cubic Ta3Al2C (110) deposited on cubic Mg2Sn (110) was studied in r2SCAN+rVV10 (remark: this method failed a lab check: work of separation), where its work of separation equals 2.10 J/m².
Within r2SCAN, KRh2As2 (I4/mmm, #139) is found to have a highest phonon energy of 35 meV.
A (001) slab of YNi2Zn4 (P42/mnm, #136) (10.1 Å thick film) was studied in r2SCAN, where its mean distance to the nearest neighbour equals 2.496 Å, its distance between the film's outermost nuclei equals 8.080 Å and its shortest distance between two atoms equals 2.425 Å.
Within HSE06 + spin-orbit coupling, holes in Ga3AlO6 (R-3, #148) is found to have a Seebeck coefficient at 600 K (doping 1e+18 per cm³) of 815 μV/K, a Seebeck coefficient at 600 K (doping 1e+19 per cm³) of 616 μV/K, a Seebeck coefficient at 600 K (doping 1e+20 per cm³) of 419 μV/K and a Seebeck coefficient at 600 K (doping 1e+21 per cm³) of 227 μV/K.